Calculated properties

| crystal | space group | theory | result |
|---|---|---|---|
| NiGeSe3 | C2/m | r²SCAN with spin–orbit coupling | valence spin splitting 0.00 meV; valence spin splitting coefficient α 0.00 eV Å; conduction spin splitting 0.00 meV; conduction spin splitting coefficient α 0.00 eV Å |
| Rb$_2$MgTiS$_4$ | I$\bar{4}$, tetragonal | r²SCAN with spin–orbit coupling | valence spin splitting 26 meV; conduction spin splitting 0.00 meV |
| Ag2ZnF4 | Pbam | r²SCAN with spin–orbit coupling | valence spin splitting 0.00 meV; valence spin splitting coefficient α 0.00 eV Å; conduction spin splitting 0.00 meV; conduction spin splitting coefficient α 0.00 eV Å |
| Pb$_4$SnSe$_5$ | R$\bar{3}$m, rhombohedral | r²SCAN with spin–orbit coupling | valence spin splitting 0.00 meV; valence spin splitting coefficient α 0.00 eV Å; conduction spin splitting 0.00 meV; conduction spin splitting coefficient α 0.00 eV Å |
| Rb$_3$Ta$_3$O$_6$(BO$_3$)$_2$ | P$\bar{6}$2m, hexagonal | r²SCAN with spin–orbit coupling | valence spin splitting 0.00 meV; conduction spin splitting 0.00 meV |
| CsRbSiO$_3$ | C2/m, monoclinic | r²SCAN with spin–orbit coupling | valence spin splitting 0.00 meV; valence spin splitting coefficient α 0.00 eV Å; conduction spin splitting 0.00 meV; conduction spin splitting coefficient α 0.00 eV Å |
| C$_8$H$_{10}$N$_{16}$O$_5$ | C2/c, monoclinic | r²SCAN with spin–orbit coupling | valence spin splitting 0.00 meV; valence spin splitting coefficient α 0.00 eV Å; conduction spin splitting 0.00 meV; conduction spin splitting coefficient α 0.00 eV Å |
| BSeF | C2/m, monoclinic | r²SCAN with spin–orbit coupling | valence spin splitting 0.00 meV; valence spin splitting coefficient α 0.00 eV Å; conduction spin splitting 0.00 meV; conduction spin splitting coefficient α 0.00 eV Å |